Crystal, Space group, Functional, low-frequency dielectric constant, experiment
rock-salt NaCl, Fm-3m, HSEsol, 6, "static permittivity = 5.62 (293 K, at 2 MHz)"